Compound  Symmetry  System  Functional  V/N [Å³ per atom]
PdAu2F5  C2/m  +2% axial strain in the [100] direction  rev-vdW-DF2  16